Calculated properties

* copper ruthenium oxide (CuRu₂O₆) in C2: r2SCAN+U Cu 3d partial density of states at the Fermi level per eV per Cu atom 0.099, Ru 4d partial density of states at the Fermi level per eV per Ru atom 0.28, O 2p partial density of states at the Fermi level per eV per O atom 0.13